Simulation summary

Tm4O4(BO3)Cl (P2_1/c, No. 14), F-for-O substitution (F_O), 4e (0.08, 0.62, 0.59) by r2SCAN with HSE06 band edges => number of singly occupied orbitals in the +1 charge state 0.00, number of singly occupied orbitals in the 0 charge state 1, number of singly occupied orbitals in the -1 charge state 0.00
CaAlSiO4F (C2/c, No. 15), N-for-O substitution (N_O), 8f site, fractional coordinates 0.1, 0.21, 0.61 by r2SCAN with HSE06 band edges => number of singly occupied orbitals in the +2 charge state 1, number of singly occupied orbitals in the +1 charge state 0.00, number of singly occupied orbitals in the 0 charge state 1, number of singly occupied orbitals in the -1 charge state 0.00
strontium magnesium titanium nitride SrMg3TiN4 (I4_1/a, No. 88), Sr on the Mg site (Sr_Mg), 16f site, fractional coordinates 0.02, 0.41, 0.06 by r2SCAN with HSE06 band edges => number of singly occupied orbitals in the +1 charge state 1, number of singly occupied orbitals in the 0 charge state 0.00, number of singly occupied orbitals in the -1 charge state 1
rubidium palladium fluoride Rb2PdF6 (Fm-3m, No. 225), S-for-F substitution (S_F) by r2SCAN with HSE06 band edges => number of singly occupied orbitals in the +1 charge state 2, number of singly occupied orbitals in the 0 charge state 1, number of singly occupied orbitals in the -1 charge state 0.00
Bi6MgO8(SO4)2 (C2), Pb on Bi's site, site 4c at 0.15 0.51 0.65 by r2SCAN with HSE06 band edges (remark: further charges may be stable) => number of singly occupied orbitals in the +1 charge state 0.00, number of singly occupied orbitals in the 0 charge state 1, number of singly occupied orbitals in the -1 charge state 0.00
NaRhZrO4 (Imma), Rh vacancy by r2SCAN with HSE06 band edges (remark: further charges may be stable) => number of singly occupied orbitals in the -2 charge state 1, number of singly occupied orbitals in the -3 charge state 0.00
Mg3SeS2 (Immm), interstitial Mg by r2SCAN with HSE06 band edges (remark: further charges may be stable) => number of singly occupied orbitals in the +2 charge state 0.00, number of singly occupied orbitals in the +1 charge state 1
copper phosphide CuP10 (P-1, No. 2), Si-for-P substitution (Si_P), Wyck. 2i, x/a = 0.5, y/b = 0.63, z/c = 0.25 by r2SCAN+rVV10 with HSE06 band edges => number of singly occupied orbitals in the 0 charge state 1, number of singly occupied orbitals in the -1 charge state 0.00
orthorhombic-I hafnium(IV) oxide, native Hf interstitial (Hf_i) by r2SCAN with HSE06 band edges (remark: further charges may be stable) => number of singly occupied orbitals in the +5 charge state 1, number of singly occupied orbitals in the +4 charge state 0.00, number of singly occupied orbitals in the +3 charge state 1, number of singly occupied orbitals in the +1 charge state 1, number of singly occupied orbitals in the 0 charge state 0.00
bismuth zinc vanadium oxide BiZn2VO6 (P-1, No. 2), vacancy on the vanadium sublattice (v_V) by r2SCAN with HSE06 band edges => number of singly occupied orbitals in the +2 charge state 1, number of singly occupied orbitals in the +1 charge state 0.00, number of singly occupied orbitals in the 0 charge state 1, number of singly occupied orbitals in the -1 charge state 0.00, number of singly occupied orbitals in the -2 charge state 1
AgGaP2Se6 (P-31c), As on Se's site by r2SCAN+rVV10 with HSE06 band edges => number of singly occupied orbitals in the 0 charge state 1, number of singly occupied orbitals in the -1 charge state 0.00
vacancy-ordered double perovskite cesium hexaiodotellurate(IV), interstitial H atom (H_i) by r2SCAN+rVV10 with HSE06 band edges (remark: further charges may be stable) => number of singly occupied orbitals in the +1 charge state 0.00, number of singly occupied orbitals in the 0 charge state 1
sodium barium tantalum oxide NaBa3TaO6 (R-3c, No. 167), vacancy on the Na sublattice (V_Na) by r2SCAN with HSE06 band edges (remark: further charges may be stable) => number of singly occupied orbitals in the +1 charge state 0.00, number of singly occupied orbitals in the 0 charge state 1, number of singly occupied orbitals in the -1 charge state 0.00
CsNbB2O6 (Pmn2_1, No. 31), Ti-for-Nb substitution (Ti_Nb) by r2SCAN with HSE06 band edges => number of singly occupied orbitals in the +2 charge state 1, number of singly occupied orbitals in the +1 charge state 0.00, number of singly occupied orbitals in the 0 charge state 1, number of singly occupied orbitals in the -1 charge state 0.00
CaAs2O6 (P-31m, No. 162), Mo-for-As substitution (Mo_As) by r2SCAN with HSE06 band edges => number of singly occupied orbitals in the +1 charge state 0.00, number of singly occupied orbitals in the 0 charge state 1, number of singly occupied orbitals in the -1 charge state 2
Ag2TeS3 (Cc), P on S's site, site 4a at 0.28 0.13 0.64 by r2SCAN with HSE06 band edges => number of singly occupied orbitals in the +2 charge state 1, number of singly occupied orbitals in the +1 charge state 0.00, number of singly occupied orbitals in the -1 charge state 0.00
stannite Cu2CdSnSe4 (I-42m), Sb on Sn's site by r2SCAN with HSE06 band edges => number of singly occupied orbitals in the +1 charge state 0.00, number of singly occupied orbitals in the 0 charge state 1
barium palladium sulfide BaPd2S4 (P2_1/m, No. 11), Cl-for-S substitution (Cl_S), 2e (0.8, 0.25, 0.51) by r2SCAN with HSE06 band edges => number of singly occupied orbitals in the +1 charge state 0.00, number of singly occupied orbitals in the 0 charge state 1, number of singly occupied orbitals in the -1 charge state 0.00
rubidium actinium bismuth sulfide Rb3Ac2BiS6 (C2/m, No. 12), vacancy on the Bi sublattice (V_Bi) by r2SCAN+rVV10 with HSE06 band edges => number of singly occupied orbitals in the +3 charge state 0.00, number of singly occupied orbitals in the +1 charge state 0.00, number of singly occupied orbitals in the -2 charge state 1, number of singly occupied orbitals in the -3 charge state 0.00
strontium calcium oxide SrCaO2 (I4_1/amd, No. 141), vacancy on the O sublattice (V_O) by r2SCAN with HSE06 band edges (remark: further charges may be stable) => number of singly occupied orbitals in the +2 charge state 0.00, number of singly occupied orbitals in the +1 charge state 1, number of singly occupied orbitals in the 0 charge state 0.00
antifluorite Na2S (Fm-3m), F on S's site by r2SCAN with HSE06 band edges => number of singly occupied orbitals in the +1 charge state 0.00, number of singly occupied orbitals in the 0 charge state 1
α-lanthanum metaborate, Be-for-B substitution (Be_B), 4e (0, 0.78, 0.25) by r2SCAN with HSE06 band edges (remark: further charges may be stable) => number of singly occupied orbitals in the 0 charge state 1, number of singly occupied orbitals in the -1 charge state 0.00
Ag2VO2(AsO4) (P-1, No. 2), Ni-for-vanadium substitution (Ni_V) by r2SCAN with HSE06 band edges => number of singly occupied orbitals in the -2 charge state 1, number of singly occupied orbitals in the -3 charge state 2
magnesium diselenite (MgSe2O5) (Pbcn, No. 60), native O interstitial (O_i) by r2SCAN with HSE06 band edges (remark: further charges may be stable) => number of singly occupied orbitals in the 0 charge state 0.00, number of singly occupied orbitals in the -1 charge state 1, number of singly occupied orbitals in the -2 charge state 0.00
Ba(ClO3)2·H2O (C2/c, No. 15), N-for-O substitution (N_O), 8f site, fractional coordinates 0.12, 0.36, 0.12 by r2SCAN with HSE06 band edges => number of singly occupied orbitals in the +1 charge state 0.00, number of singly occupied orbitals in the 0 charge state 1, number of singly occupied orbitals in the -1 charge state 0.00
SrHfSi3O9 (P-6c2, No. 188), Al-for-Si substitution (Al_Si) by r2SCAN with HSE06 band edges (remark: further charges may be stable) => number of singly occupied orbitals in the 0 charge state 1, number of singly occupied orbitals in the -1 charge state 0.00
zinc hexafluorostannate (ZnSnF6) (R-3, No. 148), interstitial H atom (H_i) by r2SCAN with HSE06 band edges => number of singly occupied orbitals in the +1 charge state 0.00, number of singly occupied orbitals in the 0 charge state 1, number of singly occupied orbitals in the -1 charge state 0.00
zinc blende gallium monoarsenide (F-43m, No. 216), Ti-for-Ga substitution (Ti_Ga) by r2SCAN with HSE06 band edges => number of singly occupied orbitals in the +1 charge state 0.00, number of singly occupied orbitals in the 0 charge state 1, number of singly occupied orbitals in the -1 charge state 2
perovskite potassium trifluoromagnesate, O-for-F substitution (O_F) by r2SCAN with HSE06 band edges => number of singly occupied orbitals in the +1 charge state 2, number of singly occupied orbitals in the 0 charge state 1, number of singly occupied orbitals in the -1 charge state 0.00
barium indium tantalate (Ba2InTaO6) (Fm-3m, No. 225), vacancy on the Ta sublattice (V_Ta) by r2SCAN with HSE06 band edges => number of singly occupied orbitals in the +3 charge state 2, number of singly occupied orbitals in the 0 charge state 1, number of singly occupied orbitals in the -1 charge state 0.00, number of singly occupied orbitals in the -4 charge state 1, number of singly occupied orbitals in the -5 charge state 0.00
BeZnGe2As4 (I-42m, No. 121), Ni-for-Zn substitution (Ni_Zn) by r2SCAN with HSE06 band edges => number of singly occupied orbitals in the 0 charge state 2
rock salt aluminium nitride, P-for-N substitution (P_N) by r2SCAN with HSE06 band edges => number of singly occupied orbitals in the +1 charge state 1, number of singly occupied orbitals in the 0 charge state 0.00